Calculated properties

Te2O3F2 (space group P-1)
functional: HSE06+BSE
optical transition energy (median): 6.746 eV

CaAuSb (space group P63mc)
functional: BEEF-vdW
bulk modulus: 40 GPa

SrPb2Sb2 (space group R-3m)
functional: HSE
calculated band gap Eg: 0.12 eV

BaMgBiF (space group P4/nmm), holes
functional: r2SCAN + spin-orbit coupling
remark: The undoped crystal's own electrons and holes change the coefficient by 10 μV/K or more up to 10¹⁸ per cm³ at 900 K, and the second set's often at heavier doping and lower temperature too. Those values hang on the gap, and on giving electrons and holes the same relaxation time. r2SCAN usually makes a gap too narrow. HSE06 gives these bands a gap of 0.90 eV
maximum PF/τ at 300 K: 5.3 ×10¹⁰ W/(m K² s)
maximum PF/τ at 600 K: 15 ×10¹⁰ W/(m K² s)
maximum PF/τ at 900 K: 27 ×10¹⁰ W/(m K² s)

CdPt3O6 (space group Cmmm), T/K = 300
functional: r²SCAN
lattice thermal conductivity: 42 W/mK
isotope-pure lattice thermal conductivity (LTC): 43 W/mK
lattice thermal conductivity at a grain size of 100 nm: 17 W/mK
lattice thermal diffusivity αL: 16 mm²/s
constant-volume volumetric heat capacity ρc_v: 2.61 MJ/(m³ K)
heat-capacity-weighted anharmonic phonon linewidth as a percentage of frequency: 0.47

BeHg3S4 (space group P-43m), at a pressure of 2 GPa
functional: rSCAN
optical absorption threshold at 10 per micron: 2.414 eV
R(589 nm): 26.01 %
optical constant n at 589 nm: 3.041
Im(ñ) at 589 nm: 0.332
optical constant n at 193 nm: 2.314
Im(ñ) at 193 nm: 1.557

Ho2O2(CN2) (space group P-3m1), holes
functional: HSE
thermoelectric power (TEP) at 900 K with doping of 1e+18 per cubic centimetre: 823 uV/K
thermoelectric power (TEP) at 900 K with doping of 1e+19 per cubic centimetre: 625 uV/K
thermoelectric power (TEP) at 900 K with doping of 1e+20 per cubic centimetre: 426 uV/K
thermoelectric power (TEP) at 900 K with doping of 1e+21 per cubic centimetre: 230 uV/K

SrRuCoO6 (space group P-31m)
functional: GGA-PBEsol
mean density of states in a window of roughly ±0.4 eV centred on EF: 0.567 states/eV per atom
spin polarization P close to the Fermi level: -28.21 %
largest atomic spin magnetic moment: 1.129 μB

MgZr4Cu (space group P4/mmm)
functional: SevenNet-l3i5 (machine-learned potential)
frequency of the lowest Γ-point optical mode (negative values denote imaginary frequencies): 61.46 cm^-1

MgZn2O3 (space group Cc), holes
functional: r2SCAN + spin-orbit coupling
thermoelectric power (TEP) at 900 K with doping of 1e+18 per cubic centimetre: 845 uV/K
thermoelectric power (TEP) at 900 K with doping of 1e+19 per cubic centimetre: 647 uV/K
thermoelectric power (TEP) at 900 K with doping of 1e+20 per cubic centimetre: 449 uV/K
thermoelectric power (TEP) at 900 K with doping of 1e+21 per cubic centimetre: 253 uV/K

RbFeHfTe3 (space group P-1)
functional: r2SCAN+rVV10
formation energy from the elements: -0.83 eV/atom

In2HfO5 (space group C2/c)
functional: r²SCAN
volume per atom: 13.0 A^3/atom